DFT results

| formula | symmetry | case | functional | volume [Å³/atom] |
|---|---|---|---|---|
| Hf3Ti2Se9Te | P3m1 | at 3 GPa | rev-vdW-DF2 | 22 |